DFT results

| crystal | space group | functional | remark | result |
|---|---|---|---|---|
| Cs3Bi2Br9 perovskite | - | DFT (r2SCAN) | - | volume of the conventional unit cell 555.5 Å³; number of formula units Z 1 |
| LiBi3O8 | P2, no. 3 | DFT (r2SCAN) | - | volume of the conventional unit cell 154.0 Å³; number of formula units Z 1 |
| K2ZnH2Br2 | P4/mmm | PBE+D3(BJ) | - | volume of the conventional unit cell (Z = 1) 159.4 Å³ |
| brannerite-type MnV2O6 | C2/m | DFT (r2SCAN) | - | volume of the conventional unit cell (18 atoms) 200.7 Å³ |
| Ag2Cu5 | I4/mmm, no. 139 | DFT (r2SCAN) | - | volume of the conventional unit cell 183.9 Å³; number of formula units Z 2; volume per atom 13.14 Å³ |
| CdPb3S3Se | Pmmm, no. 47 | DFT (r2SCAN) | - | volume of the conventional unit cell (Z = 1) 206.0 Å³ |
| Pb2TiMoO6 | Fm-3m | DFT-PBE | - | volume of the conventional unit cell (Z = 4) 510.6 Å³ |
| Sc2ZrAlC | P4/mmm, no. 123 | DFT (r2SCAN) | - | volume of the conventional unit cell (5 atoms) 91.00 Å³; volume per atom 18.20 Å³ |
| In3AlAs2Sb2 | Cm, no. 8 | DFT-PBE | - | volume of the conventional unit cell 498.2 Å³; number of formula units Z 2 |
| NbVIr2 | P4/mmm, no. 123 | DFT (r2SCAN) | - | volume of the conventional unit cell (Z = 1) 59.12 Å³ |
| A15 Mo3Ge | Pm-3n | r2SCAN+SOC | - | volume of the conventional unit cell (8 atoms) 120.0 Å³ |
| Cs2CeCl6 | P-3m1 | DFT-PBEsol | - | volume of the conventional unit cell (9 atoms) 286.1 Å³; volume per atom 31.78 Å³ |
| K2InBiI6 | Fm-3m, no. 225 | DFT-PBEsol | - | volume of the conventional unit cell 1876 Å³; number of atoms in the cell 40 |
| PdAg2Se | Cmcm, no. 63 | DFT (r2SCAN) | - | volume of the conventional unit cell (Z = 4) 296.7 Å³ |
| Re9Cu3Al8 | I4/mmm, no. 139 | DFT (r2SCAN) | - | volume of the conventional unit cell (Z = 2) 555.2 Å³ |
| Cs3Pu2HfTe6 | C2/m, no. 12 | r2SCAN+rVV10 | - | volume of the conventional unit cell (24 atoms) 934.1 Å³ |
| Na4MoO4(SO4) | F222, no. 22 | DFT (r2SCAN) | - | volume of the conventional unit cell (56 atoms) 772.8 Å³ |
| Cu3NbTe4 | I-42m | DFT-PBEsol | - | volume of the conventional unit cell (16 atoms) 419.2 Å³; volume per atom 26.20 Å³ |
| MgBe3NOF9 | P3c1 | r2SCAN+rVV10 | - | volume of the conventional unit cell 344.1 Å³; number of formula units Z 2 |
| Sc3Ga3Al | C2/m | DFT (r2SCAN) | - | volume of the conventional unit cell 535.4 Å³; number of formula units Z 4; volume per atom 19.12 Å³ |
| OsRuFe2P4 | Pm, no. 6 | DFT-PBEsol | - | volume of the conventional unit cell (8 atoms) 96.89 Å³ |
| Ba5Nb4O15 | P-3m1, no. 164 | revPBE+D3 | - | volume of the conventional unit cell (24 atoms) 345.4 Å³; volume per atom 14.39 Å³ |
| RuWP2 | P63/mmc | SOGGA | - | volume of the conventional unit cell (8 atoms) 111.4 Å³ |
| Ca3Ag8Ga3 | Immm | DFT (r2SCAN) | - | volume of the conventional unit cell 583.5 Å³; number of atoms in the cell 28 |
| Ta2MoPt | P4/mmm, no. 123 | hybrid DFT (HSE06) | - | volume of the conventional unit cell 66.35 Å³; number of formula units Z 1 |
| YTaSi | P4/nmm, no. 129 | DFT (r2SCAN) | - | volume of the conventional unit cell (6 atoms) 124.4 Å³; volume per atom 20.73 Å³ |
| Au2In2S3Te | C2, no. 5 | DFT (r2SCAN) | - | volume of the conventional unit cell 429.4 Å³; number of formula units Z 2 |
| Li2PbO2 | C2/c, no. 15 | DFT (r2SCAN) | - | volume of the conventional unit cell 238.6 Å³; number of atoms in the cell 20 |
| BeTe | F-43m, no. 216 | rSCAN | - | volume of the conventional unit cell (Z = 4) 181.0 Å³ |
| CdO | Fm-3m | DFT-PBEsol | - | volume of the conventional unit cell (8 atoms) 104.0 Å³ |
| MnWP2 | P63/mmc | r2SCAN-L | doubtful | volume of the conventional unit cell 110.6 Å³; number of atoms in the cell 8 |
| CuB2GeO6 | R-3 | MACE-MPA-0 (machine-learned potential) | - | volume of the conventional unit cell (hexagonal axes, 30 atoms) 270.9 Å³; volume per atom 9.031 Å³ |